DFT results

Within PET-OMat-S (machine-learned potential), Ru2N (space group P63/mmc) is found to have a cell volume V of 66.93 Å³ and a number of atoms in the cell of 6.

NaMnO<sub>4</sub> (space group P3<sub>1</sub>21) was studied in PBE, where its cell volume V (18 atoms) equals 445.5 Å³ and its volume per atom equals 24.75 Å³.

Within PBEsol, cubic perovskite CsHgF<sub>3</sub> (space group Pm-3m) is found to have a cell volume V (5 atoms) of 96.01 Å³.

Ac2CoFeO6 (space group Fm-3m) was studied in r²SCAN+U, where its cell volume V (Z = 4) equals 480.0 Å³.

Within OFR2, TiNbMo<sub>2</sub> (space group Pm) is found to have a cell volume V of 64.19 Å³, a number of formula units Z of 1 and a volume per atom of 16.05 Å³.

Te<sub>4</sub>Se<sub>5</sub> (space group C2) was studied in r²SCAN+rVV10, where its cell volume V equals 538.2 Å³, its number of formula units Z equals 2 and its volume per atom equals 29.90 Å³.

CsNaCd<sub>2</sub>Sb<sub>2</sub> (space group P-3m1) was studied in WC, where its cell volume V equals 188.6 Å³ and its number of formula units Z equals 1.

Within r²SCANh, RbRhS<sub>2</sub> (space group R-3m) is found to have a cell volume V (hexagonal axes, 12 atoms) of 251.1 Å³ and a volume per atom of 20.93 Å³.

Within optB86b-vdW, Bi<sub>2</sub>MgTe<sub>4</sub> (space group R-3m) is found to have a cell volume V (hexagonal axes) of 680.8 Å³, a number of formula units Z of 3 and a volume per atom of 32.42 Å³.

Within HSE06, RbLiZnS<sub>2</sub> (space group I-4m2) is found to have a cell volume V of 219.6 Å³ and a number of formula units Z of 2.

Within r²SCAN, YCu<sub>6</sub>Ge<sub>2</sub> (space group P4/mmm) is found to have a cell volume V (Z = 1) of 130.0 Å³.

Within HSE06, Mg<sub>2</sub>AgF<sub>5</sub> (space group Cmcm) is found to have a cell volume V (Z = 4) of 406.0 Å³ and a volume per atom of 12.69 Å³.

Within r²SCAN+U, Hf<sub>2</sub>Zr<sub>5</sub>Ti<sub>2</sub>O<sub>9</sub> (space group P31m) is found to have a cell volume V (Z = 1) of 220.9 Å³.

AgCd<sub>2</sub>GaTe<sub>4</sub> (space group I-42m) was studied in MACE-MPA-0 (machine-learned potential), where its cell volume V (Z = 2) equals 549.1 Å³.

MoC (space group I4<sub>1</sub>md) was studied in r²SCAN, where its cell volume V equals 82.72 Å³ and its number of formula units Z equals 4.

W2ReRh3 (space group P2/c) was studied in r²SCAN, where its cell volume V equals 172.9 Å³ and its number of atoms in the cell equals 12.